Simulation summary

formula	symmetry	system	functional	remark	result
ZrVMo intermetallic	Imma, orthorhombic	-	r2SCAN meta-GGA	-	density of states at the Fermi level 0.96 per eV per atom
Mg3IrH5	C2	-	r2SCAN meta-GGA	-	calculated band gap 0.12 eV
wadeite-type Rb<sub>2</sub>TiSi<sub>3</sub>O<sub>9</sub>	-	(10-12) facet, top layer O (out of SiO), then O (out of RbO), O, Rb (out of RbO), O, Si, Si (out of SiO) and Rb	r2SCAN meta-GGA	-	surface energy σ 0.94 J/m²
IrPtGa2	P4/mmm	-	r2SCAN meta-GGA	-	N(E<sub>F</sub>) including spin-orbit coupling 0.25 per eV per atom
a-Al<sub>2</sub>O<sub>3</sub>-HfO<sub>2</sub>-SiO<sub>2</sub> (30.7 mol% Al<sub>2</sub>O<sub>3</sub> and 18.3 mol% SiO<sub>2</sub>, balance HfO<sub>2</sub>)	-	-	r2SCAN+rVV10	a learned potential made the glass; this method failed its lab check; its conductivities tend to be low	Allen–Feldman κ at 100 K 0.378 W m⁻¹ K⁻¹; Allen–Feldman κ at 150 K 0.560 W m⁻¹ K⁻¹; Allen–Feldman κ at 200 K 0.703 W m⁻¹ K⁻¹; Allen–Feldman κ at 250 K 0.811 W m⁻¹ K⁻¹; Allen–Feldman κ at 400 K 0.996 W m⁻¹ K⁻¹; Allen–Feldman κ at 500 K 1.06 W m⁻¹ K⁻¹
Ca<sub>2</sub>MgBeSb<sub>2</sub>H<sub>2</sub>	P3m1, trigonal	1 + 1 superlattice	TM	-	harmonic mean of the directional hole effective masses 0.336 m_e
hafnium vanadium sulfide (HfVS<sub>4</sub>)	P2/m, monoclinic	-	r2SCAN+rVV10	-	exfoliation energy (E<sub>exf</sub>) 21.2 meV/Å²
4H-silicon carbide	-	H in an interstitial position neighboring a S-for-C substitution	HSE06 hybrid DFT	-	binding energy (positive if bound) for E<sub>F</sub> at midgap 1.29 eV; binding energy (positive if bound) for E<sub>F</sub> at the CBM 0.75 eV; binding energy (positive if bound) for neutral defects 2.70 eV
La3In5O12	Ia-3d	-	r2SCAN meta-GGA	-	lattice thermal conductivity along the a axis at 300 K from the Boltzmann transport equation with r2SCAN 4.19 W m⁻¹ K⁻¹; phonon thermal conductivity along b at 300 K from r²SCAN Boltzmann transport calculations 4.19 W m⁻¹ K⁻¹; r2SCAN BTE lattice thermal conductivity along c at 300 K 4.19 W m⁻¹ K⁻¹; phonon MFP at 50% of cumulative κ<sub>L</sub> at 300 K from the Boltzmann transport equation with r2SCAN 86.5 nm; directionally averaged lattice thermal conductivity κ<sub>l</sub> at 300 K for a monoisotopic composition (Peierls–Boltzmann equation, r2SCAN) 4.57 W m⁻¹ K⁻¹; r2SCAN BTE 4ph share of heat-carrying phonon scattering at T = 300 K 3.8 %
calcium tin sulfide (Ca<sub>3</sub>Sn<sub>2</sub>S<sub>7</sub>)	P6<sub>3</sub>, hexagonal	-	r2SCAN+rVV10 shifted to the HSE06 gap	-	n<sub>o</sub>(589 nm) 2.29; n<sub>c</sub>(589 nm) 2.40
a-Zr<sub>0.3333</sub>O<sub>0.6667</sub>	-	Cl in an interstitial position	HSE06 hybrid DFT	this method failed its lab check; a learned potential made the glass	σ[ε(+1/0)] over sites, level referenced to the VBM 0.52 eV; σ[ε(0/-1)] over sites, level referenced to the VBM 0.36 eV; σ[ε(+1/-1)] over sites, level referenced to the VBM 0.41 eV
SrSn intermetallic	Pnma, orthorhombic	-	r2SCAN meta-GGA	-	avg. Bader vol. (Sr) 22.9 Å³; avg. Bader vol. (Sn) 46.8 Å³
Pnma PtSi(101) on C2/c SrAl4O7(110)	-	-	r2SCAN+rVV10	this method failed a lab check: work of separation	interfacial work of separation 1.54 J/m²
yttrium molybdenum oxide (Y<sub>6</sub>MoO<sub>12</sub>)	R-3, rhombohedral	-	r2SCAN meta-GGA	-	1D u<sub>rms</sub>(Y) at 0 K 0.035 Å; 1D u<sub>rms</sub>(Mo) at 0 K 0.031 Å; 1D u<sub>rms</sub>(O) at 0 K 0.056 Å
barium platinum copper antimonide (Ba<sub>2</sub>PtCuSb<sub>2</sub>)	P-6m2, hexagonal	-	MACE-MPA-0 (machine-learned potential)	-	mean atomic volume 29.8 Å^3/atom
lanthanum oxytelluride	I4/mmm, tetragonal	-	r2SCAN meta-GGA	-	ion-clamped dielectric constant 6.18; lowest optical phonon frequency at Γ 72 cm-1; maximum zone-center phonon frequency with LO-TO splitting 522 cm-1; frequency of the softest polar mode 72 cm-1; birefringence in the static limit 0.84
Pd<sub>4</sub>Au<sub>3</sub>In intermetallic	I4/mmm, tetragonal	-	r2SCAN meta-GGA	-	plasma frequency 4.5 eV; root mean square electron velocity on the Fermi surface 0.84 ×10⁶ m/s; ħω_ln 11 meV; root-mean-square phonon energy ħω_2 weighted by electron–phonon coupling 13 meV; Eliashberg function moment 2∫ω α²F(ω) dω 15 meV²; median phonon energy weighted by α²F(ω)/ω 12 meV
Hf<sub>3</sub>Pt<sub>12</sub>Ga intermetallic	P4/mmm, tetragonal	-	r2SCAN meta-GGA	-	interband contribution to ε<sub>2</sub> at 3 eV 24; interband contribution to ε<sub>2</sub> at 5 eV 11
PbAt2	-	sheet, two layers, parallel, At over a deeper At	rev-vdW-DF2	-	bilayer binding energy 0.204 J/m²
BaCuSeF	P4/nmm, tetragonal	-	vdW-DF-cx	-	E<sub>form</sub> -2.10 eV atom⁻¹
ZnSnP<sub>2</sub>O<sub>7</sub>	P-1, triclinic	at 300 K	r2SCAN meta-GGA	-	phonon frequency below which 50% of the heat is carried 37 cm-1; phonon frequency below which 90% of the heat is carried 226 cm-1
HfTaW intermetallic	Imma, orthorhombic	-	r2SCAN meta-GGA	-	Ta NQCC (absolute value) 582 MHz; position of the highest-frequency peak in the tantalum NQR spectrum 123 MHz; electric field gradient V<sub>zz</sub> at W 5.76 ×10²¹ V/m²; tungsten electric field gradient (EFG) asymmetry parameter 0.50
RuAsPo	P2<sub>1</sub>/c, monoclinic	99Ru Mössbauer effect	r2SCAN meta-GGA	-	δ(Ru) relative to metallic Ru -0.51 mm/s; quadrupolar coupling constant at the Ru nucleus 0.32 mm/s; electric field gradient V<sub>zz</sub> at Ru 4.19 ×10²¹ V/m²; ruthenium electric field gradient (EFG) asymmetry parameter 0.79
CuZn2AlTe4	I-42m	-	r2SCAN+rVV10	-	electric field gradient V<sub>zz</sub> at Cu 0.57 ×10²¹ V/m²; copper electric field gradient (EFG) asymmetry parameter 0.00; Cu NQCC (absolute value) 3.04 MHz; position of the highest-frequency peak in the copper NQR spectrum 1.52 MHz; electric field gradient V<sub>zz</sub> at Zn -0.169 ×10²¹ V/m²; zinc electric field gradient (EFG) asymmetry parameter 0.00